{"formula": "La₃Ag₄In₂", "sg": "C2/m", "xc": "r2SCAN meta-GGA", "elastic constant (C11) [GPa]": 83.0, "elastic constant (C12) [GPa]": 55.7, "elastic constant (C13) [GPa]": 45.4, "elastic constant (C22) [GPa]": 112, "elastic constant (C23) [GPa]": 48.7, "elastic constant (C33) [GPa]": 78.1}
{"formula": "MgV₄O₈", "sg": "C2", "xc": "r2SCAN+U", "elastic constant (C44) [GPa]": 70.8, "elastic constant (C55) [GPa]": 63.5, "elastic constant (C66) [GPa]": 87.6, "elastic constant (C15) [GPa]": -7.3, "elastic constant (C25) [GPa]": -3.4, "elastic constant (C35) [GPa]": -10.5}
{"formula": "C₁₆H₂₈N₂O₅", "sg": "P1", "xc": "r2SCAN+rVV10", "elastic constant (C24) [GPa]": 0.8, "elastic constant (C25) [GPa]": -0.8, "elastic constant (C26) [GPa]": -4.0, "elastic constant (C34) [GPa]": -0.9, "elastic constant (C35) [GPa]": -10.5, "elastic constant (C36) [GPa]": 4.4}
{"formula": "MgIn2F8", "sg": "C2/m", "xc": "r2SCAN meta-GGA", "elastic constant (C44) [GPa]": 32.1, "elastic constant (C55) [GPa]": 74.0, "elastic constant (C66) [GPa]": 33.8, "elastic constant (C15) [GPa]": -51.9, "elastic constant (C25) [GPa]": 19.4, "elastic constant (C35) [GPa]": -5.2}
{"formula": "MnPd6Zn5", "sg": "Cmmm", "xc": "r2SCAN meta-GGA", "elastic constant (C11) [GPa]": 223, "elastic constant (C12) [GPa]": 113, "elastic constant (C13) [GPa]": 138, "elastic constant (C22) [GPa]": 227, "elastic constant (C23) [GPa]": 138, "elastic constant (C33) [GPa]": 183}
{"formula": "Mg₃NiRh₂Sn₃", "sg": "P6̄2m", "xc": "r2SCAN meta-GGA", "elastic constant (C11) [GPa]": 180, "elastic constant (C12) [GPa]": 90.2, "elastic constant (C13) [GPa]": 78.5, "elastic constant (C33) [GPa]": 114, "elastic constant (C44) [GPa]": 55.2}
{"formula": "Sr₃Au₂Sn₂", "sg": "C2/m", "xc": "r2SCAN meta-GGA", "elastic constant (C44) [GPa]": 29.1, "elastic constant (C55) [GPa]": 25.1, "elastic constant (C66) [GPa]": 15.3, "elastic constant (C15) [GPa]": 4.0, "elastic constant (C25) [GPa]": 7.4, "elastic constant (C35) [GPa]": 7.5}
{"formula": "Mg₃VO₄", "sg": "P2/c", "xc": "r2SCAN+U", "elastic constant (C46) [GPa]": 1.3}
{"formula": "La₂AgGaTe₅", "sg": "Cmc2₁", "xc": "r2SCAN+rVV10", "elastic constant (C11) [GPa]": 94.8, "elastic constant (C12) [GPa]": 30.9, "elastic constant (C13) [GPa]": 38.2, "elastic constant (C22) [GPa]": 63.5, "elastic constant (C23) [GPa]": 32.3, "elastic constant (C33) [GPa]": 83.2}
{"formula": "LuCuS2", "sg": "Pnma", "xc": "r2SCAN meta-GGA", "elastic constant (C11) [GPa]": 120, "elastic constant (C12) [GPa]": 48.3, "elastic constant (C13) [GPa]": 60.6, "elastic constant (C22) [GPa]": 141, "elastic constant (C23) [GPa]": 50.6, "elastic constant (C33) [GPa]": 146}
{"formula": "NiGa₂Cl₈", "sg": "C2/c", "xc": "r2SCAN+U+rVV10", "elastic constant (C46) [GPa]": -3.7}
{"formula": "CuZnGaSe₃", "sg": "Cm", "xc": "r2SCAN meta-GGA", "elastic constant (C11) [GPa]": 124, "elastic constant (C12) [GPa]": 36.3, "elastic constant (C13) [GPa]": 43.5, "elastic constant (C22) [GPa]": 114, "elastic constant (C23) [GPa]": 51.2, "elastic constant (C33) [GPa]": 109}
{"formula": "LaPd₂Al₅", "sg": "Immm", "xc": "r2SCAN meta-GGA", "elastic constant (C44) [GPa]": 46.9, "elastic constant (C55) [GPa]": 54.6, "elastic constant (C66) [GPa]": 69.6}
{"formula": "Y₂TiNbSi₂", "sg": "P4̄m2", "xc": "r2SCAN meta-GGA", "elastic constant (C11) [GPa]": 148, "elastic constant (C12) [GPa]": 95.6, "elastic constant (C13) [GPa]": 58.2, "elastic constant (C33) [GPa]": 174, "elastic constant (C44) [GPa]": 67.8, "elastic constant (C66) [GPa]": 83.6}
{"formula": "Cs₂Al₂Si₃O₁₀", "sg": "Fdd2", "xc": "r2SCAN meta-GGA", "elastic constant (C11) [GPa]": 46.0, "elastic constant (C12) [GPa]": 23.6, "elastic constant (C13) [GPa]": 10.9, "elastic constant (C22) [GPa]": 51.2, "elastic constant (C23) [GPa]": 12.0, "elastic constant (C33) [GPa]": 95.8}
{"formula": "ThCr2Si2-type BaRh2As2", "sg": "I4/mmm", "xc": "r2SCAN meta-GGA", "elastic constant (C11) [GPa]": 150, "elastic constant (C12) [GPa]": 56.0, "elastic constant (C13) [GPa]": 59.2, "elastic constant (C33) [GPa]": 103, "elastic constant (C44) [GPa]": 34.8, "elastic constant (C66) [GPa]": 72.5}
{"formula": "Y2PdAg", "sg": "P4/mmm", "xc": "r2SCAN meta-GGA", "elastic constant (C11) [GPa]": 117, "elastic constant (C12) [GPa]": 66.7, "elastic constant (C13) [GPa]": 66.6, "elastic constant (C33) [GPa]": 111, "elastic constant (C44) [GPa]": 28.9, "elastic constant (C66) [GPa]": 31.2}
{"formula": "MgSbS₂Cl", "sg": "C2/m", "xc": "r2SCAN+rVV10", "elastic constant (C11) [GPa]": 59.3, "elastic constant (C12) [GPa]": 28.5, "elastic constant (C13) [GPa]": 16.2, "elastic constant (C22) [GPa]": 108, "elastic constant (C23) [GPa]": 28.8, "elastic constant (C33) [GPa]": 62.1}
{"formula": "C₈H₁₀N₂OS", "sg": "P1̄", "xc": "r2SCAN+rVV10", "elastic constant (C11) [GPa]": 22.8, "elastic constant (C12) [GPa]": 11.9, "elastic constant (C13) [GPa]": 16.5, "elastic constant (C22) [GPa]": 30.0, "elastic constant (C23) [GPa]": 12.0, "elastic constant (C33) [GPa]": 21.2}
{"formula": "YCoB₄", "sg": "Pbam", "xc": "r2SCAN meta-GGA", "elastic constant (C11) [GPa]": 512, "elastic constant (C12) [GPa]": 83.7, "elastic constant (C13) [GPa]": 72.3, "elastic constant (C22) [GPa]": 512, "elastic constant (C23) [GPa]": 80.4, "elastic constant (C33) [GPa]": 348}
{"formula": "Hf2IrGa", "sg": "P21/m", "xc": "r2SCAN meta-GGA", "elastic constant (C46) [GPa]": -2.4}
{"formula": "MgZrRuRh", "sg": "F-43m", "xc": "r2SCAN meta-GGA", "elastic constant (C11) [GPa]": 268, "elastic constant (C12) [GPa]": 110, "elastic constant (C44) [GPa]": 68.8}
{"formula": "Pd₁₇In₄Se₄", "sg": "I4/m", "xc": "r2SCAN meta-GGA", "elastic constant (C16) [GPa]": 4.7}
{"formula": "Hf₂AsPS₂", "sg": "Imm2", "xc": "r2SCAN meta-GGA", "elastic constant (C11) [GPa]": 198, "elastic constant (C12) [GPa]": 71.7, "elastic constant (C13) [GPa]": 42.9, "elastic constant (C22) [GPa]": 221, "elastic constant (C23) [GPa]": 58.3, "elastic constant (C33) [GPa]": 330}